| Compound | Space group | Functional | Result |
|---|---|---|---|
| Ba₁₅PbHf₁₆O₄₈ | Cm | PBEsol | unit cell volume 2296 Å³; number of formula units Z 2 |
| HgIn₄As₄S | R3m | SOGGA | unit cell volume (hexagonal axes, Z = 3) 823.4 Å³ |